First-principles data

film of δ-Ni2Si (100) on orthorhombic GeSe (100); r2SCAN+rVV10 with HSE06 band edges (remark: this method failed a lab check: a barrier's change between two metals on one substrate); Φ_Bn: 0.56 eV; Φ_Bp: 0.78 eV
K2TeO3 (potassium tellurite) [P-3, no. 147]; r²SCAN; K-projected mean phonon frequency: 126 cm⁻¹; Te-projected mean phonon frequency: 171 cm⁻¹; O-projected mean phonon frequency: 362 cm⁻¹
Sn2C3 [Imma, no. 74]; r2SCAN+D3(BJ)-ATM; calculated bandgap: 0.00 eV
TlSrMnI5 [C2/c]; r2SCAN+U+rVV10; Mn-site μ_spin magnitude (incl. SOC): 4.52 Bohr magnetons
P4S6 (tetraphosphorus hexasulfide) [P2_1/c, no. 14]; r2SCAN+rVV10; magnetic moment per atom: 0.00 μ_B/atom
LaPtNbO6 [F-43m, no. 216]; r²SCAN; formation enthalpy: -2.31 eV per atom
W10O3N15 [P3m1, no. 156]; HSE06; cell volume per atom: 10.4 Å³/atom
MgZr3As [Pm-3m, no. 221]; LDA; average DOS within approximately ±0.2 eV of the Fermi level: 0.741 states/eV per atom; modulus of rigidity (Hill average): 41.79 GPa; E_VRH: 109.6 GPa; single-crystal elastic constant C11: 245.2 GPa; single-crystal elastic constant C12: 22.23 GPa; single-crystal elastic constant C44: 18.57 GPa
SrPd4O8 [R-3m, no. 166], evaluated at temperature T = 600 K; r²SCAN; lattice thermal conductivity (k_L): 4.3 W/m-K; phonon thermal conductivity of the isotopically pure crystal: 4.3 W/m-K; κ_L at 100 nm grain size: 3.7 W/m-K; phononic thermal diffusivity: 1.7 mm²/s; volumetric heat capacity at constant volume: 2.53 MJ/(m³ K); anharmonic linewidth/frequency (heat-capacity-weighted, %): 2.9
I4/mmm WSi2(001) on P212121 KAs(001); r2SCAN+rVV10 with HSE06 band edges (remark: this method failed a lab check: a barrier's change between two metals on one substrate); Φ_Bn: 1.17 eV; Φ_Bp: 0.18 eV
In4N3As [P3m1, no. 156], [0001] axis strained by -3.6%, remaining dimensions unchanged; HISS; E(ε) − E(0): 16.37 meV per atom; uniaxial stress σ (positive in tension): -8.267 GPa
Fe6ZnP4 [Amm2]; r²SCAN; elastic tensor component C44: 96.3 GPa; elastic tensor component C55: 75.6 GPa; elastic tensor component C66: 69.2 GPa